Computed values

crystal & space group & measured & theory & remark & formation energy [eV per atom] \\
\hline
CaCo₄O₅ & P2₁, no. 4 & - & r2SCAN+U & - & -1.6 \\
BaPbSe₂ & R3̄m, no. 166 & - & r2SCANh & - & -1.5 \\
AgBaAs & P6̄m2, no. 187 & - & MS2 & - & -0.8 \\
CaCN₂ & R3̄m, no. 166 & formation enthalpy -352 kJ/mol (298 K) & GGA-PBEsol & - & -1.0 \\
WMn₂B₂ & Pmc2₁, no. 26 & - & r²SCAN & - & -0.4 \\
EuPt2Sb2 & P4/nmm & - & r²SCAN & - & -0.9 \\
BaC & C2/m, no. 12 & - & r2SCAN+rVV10 & - & -0.1 \\
NaSrP & P6̄2m, no. 189 & - & r²SCAN & - & -1.0 \\
Tl3TaTeS3 & R3m & - & r2SCAN+rVV10 & - & -0.7 \\
Co₂PtIrSi₄ & Pm, no. 6 & - & GGA-PBE & doubtful: it includes the strain energy of another functional's geometry & -0.6 \\
HfSiC2 & P3m1 & - & WC & - & -0.1 \\
MoH₂ & P6₃mc, no. 186 & - & r²SCAN & - & 0.1 \\